When interstitial hydrogen in Cs3Al2Sb3 [P21/m] (at the chemical potential limit most favorable to the defect) is calculated with r2SCAN+rVV10 with HSE06 band edges, the formation energy ΔEf with the Fermi level at the center of the bandgap is 1.25 eV.

We ran r2SCAN+rVV10 on Ba2AlSb2 [Ibam] and found that its occupied Sb 5p band center relative to the Fermi level is -2.80 eV.